Calculated properties

| Crystal | Space group | System | Method | Remark | Result |
|---|---|---|---|---|---|
| V2W3Mo4 | P-3m1 | - | r²SCAN | - | modulus of elasticity in shear 121 GPa; Young's modulus E 317 GPa; Poisson ratio 0.31; mass density 12.6 g cm⁻³; inverse volume compressibility 273 GPa; A^U 0.26 |
| (110) TiIrSbO$_{6}$ surface | P4$_{2}$nm | - | r²SCAN | - | electron work function 6.09 eV |
| Sc$_{3}$Au$_{2}$Cu | P4/mmm | - | mBEEF | - | E$_{form}$ -0.78 eV per atom |
| ordered RbTe$_{0.5}$S$_{0.5}$ | Pnma | - | r²SCAN+rVV10 | - | average Bader charge of Rb 0.78 e; average Bader charge of Te -0.49 e; average Bader charge of S -1.07 e |
| PrPt5 | P6/mmm | - | WC | - | net spin moment 0.30 μB per atom |
| C$_{6}$H$_{9}$BrINO | P2$_{1}$/c | - | r²SCAN+rVV10 | - | E_above_hull 157 meV atom⁻¹; cohesion energy 4.35 eV per atom; mass density 2.33 g cm⁻³; ΔH$_{f}$ (incl. SOC) -0.256 eV per atom |
| MnCl2F | C2/m | - | r²SCAN+U | - | conduction-band effective mass 0.83 m0 |
| Er$_{3}$CuSnS$_{7}$ | P6$_{3}$ | erbium vacancy | r²SCAN with HSE06 band edges | further charges may be stable | FWHM at 300 K of the luminescence from electron capture by a centre of charge -2 0.36 eV |
| Tc$_{3}$H | P6$_{3}$/mmc | - | GGA-PBEsol | - | compression modulus 326 GPa |
| Ca$_{2}$ScPt$_{7}$Si$_{3}$ | I$\bar{4}$m2 | - | r²SCAN | - | volume-specific absorption cross-section σ$_{abs}$/V of a small sphere in H₂O (400–700 nm) 15 μm²/μm³; volume-specific absorption cross-section σ$_{abs}$/V of a small sphere in H₂O (700–1350 nm) 4.3 μm²/μm³ |
| Ge (100) contacted by ZrW$_{2}$ | - | - | r²SCAN | - | interfacial energy per unit area (γ$_{int}$) 0.03 J/m^2 |
| ordered CaHf$_{0.5}$Zr$_{0.5}$O$_{3}$ | P2$_{1}$/c | hafnium vacancy | r²SCAN with HSE06 band edges | - | 0–0 transition energy for electron capture starting from charge state 0 3.61 eV; lattice relaxation energy for electron capture by the 0 charge state 3.22 eV; average phonon energy ⟨ħω⟩ for electron trapping at a defect of charge 0 46 meV; lower limit of the Huang-Rhys parameter for electron capture at q = 0 70.4; classical NMP barrier (e⁻ capture, initial charge state 0) 0.01 eV |